monoclinic hafnium oxide, Nb–Zr complex (Nb_Hf–Zr_Hf); PBE0; (+/0) donor level above the valence band: 4.13 eV; (0/-) acceptor level above the valence band: 4.88 eV